Computed values

* NaScSi2O6 (C2/c, monoclinic), temp. 600 K: DFT-r2SCAN lattice thermal conductivity κ_L 2.9 W/m·K, κ_lat without phonon-isotope scattering 2.9 W/m·K, phonon thermal conductivity for a grain size of 100 nm 2.6 W/m·K, lattice thermal diffusivity 0.90 mm²/s, ρc_v 3.19 MJ/(m³ K), specific-heat-weighted anharmonic phonon linewidth in percent of frequency 4.4
* Al3CO2 (P3): r²SCAN+rVV10 decomposition energy (negative if stable) 128 meV per atom, electronic density of states at the Fermi level N(E_F) 0.05 per eV per atom
* CeAg2Ge2 (I4/mmm), (103) surface, ending in Ag over Ge: DFT-r2SCAN work function φ 3.87 eV
* AlB2-type GdB2: DFT-r2SCAN largest atomic magnetic moment 7.09 μB, saturation magnetisation μ_0M_s 2.31 T, absolute spin polarisation at the Fermi level 37 %, lowest energy among non-FM spin configurations, referenced to FM 17 meV per magnetic atom